Calculated properties

We ran DFT-HSE06 on Ba$_2$LaS$_3$ in P-3m1, #164 (on the lattice of Ca2LaS3) (remark: without LO-TO splitting) and found that its highest zone-center phonon frequency is 315 cm-1.

We ran DFT-r2SCAN on CoGeV in F-43m, #216 (remark: without LO-TO splitting) and found that its highest zone-center phonon frequency is 302 cm-1.

We ran DFT-HSE06 on CoInMn$_2$ in F-43m, #216 (remark: not the ground state; without LO-TO splitting) and found that its highest zone-center phonon frequency is 214 cm-1.

When Ag$_2$O$_8$P$_2$Zr in P-3, #147 is calculated with DFT-r2SCAN (remark: has imaginary modes; without LO-TO splitting), the highest zone-center phonon frequency is 1208 cm-1.

When AlBa$_2$OSr in P4/mmm, #123 is calculated with DFT-HSE06 (remark: without LO-TO splitting), the highest zone-center phonon frequency is 245 cm-1.

When I$_5$KTl$_4$ in Immm, #71 is calculated with r2SCAN+rVV10 (remark: without LO-TO splitting), the highest zone-center phonon frequency is 120 cm-1.

When CuMo$_5$ in Cmmm, #65 is calculated with PET-OMat-S (machine-learned potential) (remark: without LO-TO splitting), the highest zone-center phonon frequency is 235 cm-1.

We ran DFT-PBEsol on Nb6AlBi in Pm-3 (remark: without LO-TO splitting) and found that its highest zone-center phonon frequency is 272 cm-1.

We ran DFT-r2SCAN on KAuO in I4/mmm (remark: without LO-TO splitting) and found that its highest zone-center phonon frequency is 555 cm-1.

When Al$_2$CaS$_4$ in Pnma, #62 is calculated with DFT-r2SCAN (remark: without LO-TO splitting), the highest zone-center phonon frequency is 496 cm-1.

We ran r2SCAN+rVV10 on MnAs4S7 in C2/m (remark: has imaginary modes; without LO-TO splitting) and found that its highest zone-center phonon frequency is 363 cm-1.

We ran DFT-PBEsol on Ca$_3$OZn in Pm-3m, #221 (remark: without LO-TO splitting) and found that its highest zone-center phonon frequency is 277 cm-1.

We ran DFT-PBEsol on As$_2$In$_5$Sb$_3$ in Imm2, #44 (remark: without LO-TO splitting) and found that its highest zone-center phonon frequency is 208 cm-1.

We ran DFT-r2SCAN on K3HCl2 in P-3m1 (on the lattice of Rb3HCl2) (remark: without LO-TO splitting) and found that its highest zone-center phonon frequency is 528 cm-1.

When YAs3O9 in Cc is calculated with DFT-r2SCAN (remark: without LO-TO splitting), the highest zone-center phonon frequency is 1019 cm-1.

We ran DFT-PBEsol on Se$_4$Sr$_5$Te in Immm, #71 (remark: without LO-TO splitting) and found that its highest zone-center phonon frequency is 174 cm-1.

When hcp Cu (+4.5% biaxial strain in the (0001) plane) is calculated with GFN1-xTB (tight binding) (remark: without LO-TO splitting), the highest zone-center phonon frequency is 156 cm-1.

When CaNb$_3$O$_6$ in Immm, #71 is calculated with PBEsol+U (remark: without LO-TO splitting), the highest zone-center phonon frequency is 671 cm-1.

When Ag$_2$InScSe$_4$ in I-4, #82 is calculated with r2SCAN+rVV10 (remark: without LO-TO splitting), the highest zone-center phonon frequency is 277 cm-1.

When AgGaPd$_4$ in Cmmm, #65 is calculated with MACE-MPA-0 (machine-learned potential) (remark: without LO-TO splitting), the highest zone-center phonon frequency is 196 cm-1.

When AlGaSe5 in I-4 is calculated with r2SCAN+D3(BJ)-ATM (remark: without LO-TO splitting), the highest zone-center phonon frequency is 386 cm-1.

We ran DFT-PBEsol on vacancy-ordered double perovskite Cs2ZrBr6 in Fm-3m (remark: without LO-TO splitting) and found that its highest zone-center phonon frequency is 224 cm-1.

When O$_6$P$_4$S in P2$_1$/c, #14 (at 3 GPa) is calculated with rVV10 (remark: without LO-TO splitting), the highest zone-center phonon frequency is 902 cm-1.

When ZrO(SO4) in Pnma is calculated with DFT-r2SCAN (remark: has imaginary modes; without LO-TO splitting), the highest zone-center phonon frequency is 1261 cm-1.

We ran DFT-r2SCAN on L21 AlNi$_2$Sc (remark: without LO-TO splitting) and found that its highest zone-center phonon frequency is 316 cm-1.

We ran DFT-r2SCAN on B$_2$NbNi in Pnma, #62 (remark: without LO-TO splitting) and found that its highest zone-center phonon frequency is 738 cm-1.

When NiMn2NbO6 in P1 is calculated with CHGNet 0.3.0 (machine-learned potential) (remark: without LO-TO splitting), the highest zone-center phonon frequency is 622 cm-1.

When SiB3 in Imma is calculated with DFT-r2SCAN (remark: without LO-TO splitting), the highest zone-center phonon frequency is 1080 cm-1.

We ran r2SCAN+U on B$_2$FeInO$_6$ in R-3, #148 (remark: without LO-TO splitting) and found that its highest zone-center phonon frequency is 1235 cm-1.

We ran Stillinger-Weber (force field) on Cd$_5$S$_3$SeTe$_2$Zn in Cm, #8 (-3% biaxial strain in the (010) plane, other dimensions held) (remark: without LO-TO splitting) and found that its highest zone-center phonon frequency is 425 cm-1.

We ran r2SCAN+rVV10 on In$_3$LaTe$_6$Y$_2$ in C2/m, #12 (remark: without LO-TO splitting) and found that its highest zone-center phonon frequency is 169 cm-1.

We ran DFT-PBEsol on AlF$_5$Sn in Immm, #71 (remark: without LO-TO splitting) and found that its highest zone-center phonon frequency is 594 cm-1.